First-principles data

Crystal, Space group, Theory, Sommerfeld constant γ from r2SCAN [mJ/(mol K²)]
trigonal Mo2Si, #162, r²SCAN with the coupling to phonons, 3.36
Y3As2Te, C2/m, r²SCAN with the coupling to phonons, 5.07
orthorhombic Mo3CH2, #71, r²SCAN with the coupling to phonons, 10.82
orthorhombic Ga8Ho3Pd3, #71, r²SCAN with the coupling to phonons, 14.94
trigonal N6TiZr5, #164, r²SCAN with the coupling to phonons, 17.48
Sm3InN, Pm-3m, r²SCAN with the coupling to phonons, 5.27
orthorhombic BaCu4Se4Tl, #65, r²SCAN with the coupling to phonons, 20.10